Calculated properties

According to PW91, hcp Rb (space group No. 194) has a mean density of states in a window of roughly ±0.2 eV centred on EF of 0.889 states/eV per atom.